AM05 gives Cd5HgSSe5 (R3, #146) a calculated direct band gap of 0.363 eV.

HSE06 with spin–orbit coupling gives Ba2GaSbO (P2_1/m, #11) an intrinsic charge-carrier density (ni, 300 K) of 6.2e+14 cm^-3, an intrinsic charge-carrier density (ni, 600 K) of 2.6e+17 cm^-3 and an intrinsic charge-carrier density (ni, 900 K) of 2.8e+18 cm^-3.

PBEsol with spin–orbit coupling gives 1T-RhTe2 (P-3m1) a highest phonon energy ħω_max of 25 meV.

DFT-PBEsol gives GaAl2PSb2 (Imm2, #44) a compression modulus of 61 GPa.

r2SCAN with HSE06 band edges gives Ga vacancy in In3GaO6 (Ia-3) (in the growth that favours it most) (remark: further charges may be stable) a defect formation energy at the valence band maximum (q = +2) of 3.97 eV, a defect formation energy at the valence band maximum (q = +1) of 4.73 eV, a defect formation energy at the valence band maximum (q = 0) of 6.08 eV, a defect formation energy at the valence band maximum (q = -2) of 8.87 eV and a defect formation energy at the valence band maximum (q = -3) of 10.78 eV.

r2SCAN+U gives Co7IrAs16O48 (C2/m) an E_f of -1.39 eV atom⁻¹.

DFT-r2SCAN gives MgSb2O2(PO4)2 (P1, #1) an electron mass 8° off the c-axis of 0.37 m0, an electron effective mass m* along a direction tilted 14° from the reciprocal axis b* of 0.81 m0 and an electron mass 17° off the a-axis of 2.1 m0.

r2SCAN with spin–orbit coupling gives TlCrS2 (R3m, #160) a spin contribution to the magnetization of 0.42 T. Experiment gives TlCrS2 (phase not stated) a saturation moment per atom of 0.497 μB (powder, 3 K).

DFT-r2SCAN gives iron monostannide (Pmma, #51) a total spin moment M_spin with spin–orbit coupling (SOC) of 2.49 μB per formula unit.

r2SCAN+rVV10 predicts that amorphous Ge35Ga7Se58 (remark: a learned potential made the glass) has an average Born effective charge of Ga of 2.46 e, an average Born effective charge of Ge of 2.29 e and an average Born effective charge of Se of -1.68 e.

DFT-r2SCAN predicts that Ti2GeC (R-3m) has a maximum ρλ over the transport axes of 15.3 ×10⁻¹⁶ Ω m².

DFT-HSE06 gives K3CoF6 (C2/m) a high-frequency relative permittivity of 2.07, an index of refraction of 1.44, an optical birefringence of 0.008, a sub-gap reflectivity R of 0.032 and a clamped-ion polarisability of 10.2 Å³ per formula unit.

DFT-HSE06 predicts that Al5AsSe4 (Immm) has a calculated bandgap energy of 0.00 eV.

r2SCAN with HSE06 band edges predicts that Si on Al's site in GaAlN2 (Pmc21) (in the growth that favours it most) has a formation energy (EF = Eg/2) of -0.37 eV.

r2SCAN+rVV10 predicts that cubic BP(110) with a cubic TiW(110) [bcc (110)] overlayer has a minimum interfacial distance of 2.25 angstrom and an interface dipole potential step ΔV of -0.446 eV.

r2SCAN+rVV10 gives PbCuCrS3 (Pnma, #62) a volume per atom of 18.7 Å³ per atom.